First-principles data

[r2SCAN] Au1 Cu2 Ga1 (P4/mmm, no. 123): partial DOS of Cu 3d states at EF per eV and Cu atom = 0.10, partial DOS of Au 5d states at EF per eV and Au atom = 0.095, partial DOS of Ga 4s states at EF per eV and Ga atom = 0.078, partial DOS of Ga 4p states at EF per eV and Ga atom = 0.47
[r2SCAN] Mo1 N1 Ta1 (P4/nmm, no. 129): partial DOS of Ta 5d states at EF per eV and Ta atom = 0.31, partial DOS of Mo 4d states at EF per eV and Mo atom = 0.31, partial DOS of N 2p states at EF per eV and N atom = 0.048
[r2SCAN] Ag6 Al6 Mg1 (P6/mmm, no. 191): partial DOS of Ag 4d states at EF per eV and Ag atom = 0.043, partial DOS of Al 3p states at EF per eV and Al atom = 0.22
[r2SCAN] Fe5Al2SiB2 (Pm): partial DOS of Fe 3d states at EF per eV and Fe atom = 0.51, partial DOS of Al 3p states at EF per eV and Al atom = 0.10, partial DOS of Si 3p states at EF per eV and Si atom = 0.076, partial DOS of B 2p states at EF per eV and B atom = 0.064